Within DFT (r2SCAN), AlAuMgSc in F-43m, no. 216 is found to have an E_above_hull of 118 meV atom⁻¹, a cohesive energy E_c of 3.71 eV per atom, a density of states at the Fermi level of 0.31 per eV per atom, a band value of the electronic specific heat coefficient of 2.96 mJ/(mol K²), a ρ_calc of 6.58 g/cm3 and a heat of formation with spin-orbit effects included of -0.538 eV per atom.
Ca2CuZn3Ge4 in P-4m2 was studied in DFT (r2SCAN), where its E_above_hull equals 38 meV atom⁻¹, its cohesive energy E_c equals 3.17 eV per atom, its density of states at the Fermi level equals 0.24 per eV per atom, its band value of the electronic specific heat coefficient equals 5.7 mJ/(mol K²) and its ρ_calc equals 5.62 g/cm3.
Within DFT (r2SCAN), AgCu6Sc12 in Im-3, no. 204 is found to have an E_above_hull of 52 meV atom⁻¹, a cohesive energy E_c of 4.09 eV per atom, a density of states at the Fermi level of 0.86 per eV per atom, a band value of the electronic specific heat coefficient of 38.6 mJ/(mol K²) and a ρ_calc of 4.55 g/cm3.
Within DFT (r2SCAN), NbVCoPt in Pmmm is found to have an E_above_hull of 86 meV atom⁻¹, a cohesive energy E_c of 5.72 eV per atom, a density of states at the Fermi level of 0.63 per eV per atom, a band value of the electronic specific heat coefficient of 5.88 mJ/(mol K²), a ρ_calc of 11.6 g/cm3 and a heat of formation with spin-orbit effects included of -0.350 eV per atom.